DFT results

compound & symmetry & case & functional & remark & result \\
\hline
orthorhombic Mg3STe2 & Imm2 & - & B1WC & - & calculated smallest direct gap 2.967 eV \\
monoclinic BaAuSbTe3 & P21/m & - & r2SCAN+rVV10 & - & electrons per atom (filled shells, Ba 5p) 6.0; band centre from the valence band top (filled shells, Ba 5p) -13.82 eV; electrons per atom (filled shells, Au 5d) 9.8; band centre from the valence band top (filled shells, Au 5d) -4.06 eV; electrons per atom (filled shells, Sb 5s) 2.0; band centre from the valence band top (filled shells, Sb 5s) -9.01 eV \\
a-Hf0.71Si0.29O0.938N0.708 & - & - & r2SCAN+rVV10 & a learned potential made the glass; this method failed its lab check; its conductivities tend to be low & Allen-Feldman thermal conductivity at 300 K 0.709 W/(m K); thermal diffusivity at 300 K 0.304 mm²/s \\
monoclinic RbSc4S6 & P2/m & - & r²SCAN & - & calculated band gap 0.00 eV \\
ScB12(100)/Ba4As2O(001) stack & - & - & r2SCAN+rVV10 & - & shortest distance across 2.14 Å; interface dipole 2.16 eV \\
tetragonal MgCu6Ge2 & P4/mmm & - & r²SCAN & - & plasma frequency 6.56 eV; rms Fermi velocity 8.78 ×10⁵ m/s; resistivity times mean free path 10.5 ×10⁻¹⁶ Ω m²; lowest plasma frequency 6.04 eV; highest plasma frequency 6.81 eV; resistivity times mean free path along best axis 9.81 ×10⁻¹⁶ Ω m² \\
monoclinic Ce6Am4O19 & Cm & - & r²SCAN & - & calculated band gap with spin-orbit coupling 0.00 eV \\
trigonal GdTiSbO6 & P312 & - & r2SCAN shifted to the HSE06 gap & - & refractive index at long wavelengths 2.01; electronic permittivity 4.06; refractive index at 589 nm 2.06; birefringence at long wavelengths 0.086; birefringence at 589 nm 0.093; Abbe number 31 \\
hexagonal Sr2PdAuP2 & P-6m2 & - & r²SCAN & - & volume 22.6 Å³/atom \\
orthorhombic PtOF2 & Pca21 & - & HSE06 & - & electronic permittivity 4.63; refractive index 2.15; birefringence 0.404; reflectance below the gap 0.134; electronic polarisability 5.91 Å³ per formula unit \\
β-Al0.75Ga1.25O3/β-Al1.5In0.25Ga0.25O3 on β-Ga2O3(−201) & - & - & a dielectric-dependent hybrid + spin-orbit coupling & this method failed a lab check: barrier for holes & hole barrier from the first layer into the second 0.0783 eV \\
tetragonal YAgTe2O8 & I-4 & - & r2SCAN shifted to the HSE06 gap & - & refractive index at 589 nm (across c) 2.17; refractive index at 589 nm (along c) 2.09 \\
tetragonal Ba2Ag2SeTeF2 & P4mm & -1.5% biaxial strain in the (100) plane & HSE06 & without LO-TO splitting & highest zone-center phonon 255 cm-1 \\
monoclinic La12Co5Pt & C2/m & - & r2SCAN+rVV10 & - & net spin moment (with spin-orbit coupling) 0.89 μB per formula unit \\
orthorhombic Ag2GeSiTe4 & Fmm2 & - & HSE06 + spin-orbit coupling & - & undoped Seebeck coefficient (c, 300 K) -134 μV/K; undoped Seebeck coefficient (c, 600 K) -74 μV/K; undoped Seebeck coefficient (c, 900 K) -63 μV/K \\
rhombohedral La2CdPtO6 & R-3 & +2.4% uniaxial strain along [1-100] & HSE06 & - & calculated band gap 3.39 eV \\